Calculated properties

Cu3 Ni3 Pt1 (space group R3m) was studied in PBEsol, where its unit cell volume (hexagonal axes) equals 244.9 Å³, its number of formula units Z equals 3 and its volume per atom equals 11.66 Å³.
GdBi11Ge12Te36 (space group C2) was studied in r2SCAN+rVV10, where its cell volume V equals 4087 Å³ and its number of formula units Z equals 2.
Within PBEsol, Pd2 Ta1 (space group Cmcm) is found to have a unit cell volume (12 atoms) of 186.1 Å³.
Sb3 Sc4 Te1 (space group P6_3/mmc) was studied in r2SCAN+rVV10, where its unit cell volume equals 403.2 Å³, its number of atoms in the cell equals 16 and its volume per atom equals 25.20 Å³.
Nb1 Ta1 Te2 (space group P-62m) was studied in r2SCAN+SOC, where its unit-cell volume (12 atoms) equals 258.3 Å³ and its volume per atom equals 21.53 Å³.
Within r²SCAN, Al1 F7 Sn1 (space group C222_1) is found to have a unit cell volume (36 atoms) of 452.9 Å³.
Within r2SCAN+rVV10, Ga2Ge3Se (space group I-4m2) is found to have a volume of the unit cell (Z = 2) of 279.0 Å³.
Cu1 Ni2 Y3 (space group P4/mmm) was studied in BEEF-vdW, where its volume of the unit cell equals 121.1 Å³ and its number of atoms in the cell equals 6.
ZnAl4Si (space group I41/amd) was studied in PBEsol, where its unit cell volume equals 425.0 Å³ and its number of atoms in the cell equals 24.
Within r2SCAN+rVV10, Ag3 Br6 Ce1 I2 (space group C2/m) is found to have a unit cell volume of 732.0 Å³ and a number of formula units Z of 2.
MgZnHg2SeTe3 (space group Pmm2) was studied in PBEsol, where its cell volume V equals 247.0 Å³ and its number of formula units Z equals 1.
Ga4 In1 Sb5 (space group I-4) was studied in HSE06, where its unit cell volume equals 600.8 Å³ and its number of formula units Z equals 2.